Calculated properties

Within r²SCAN, Re4Os3B3 (space group #186) is found to have an energy of formation of -0.10 eV/atom.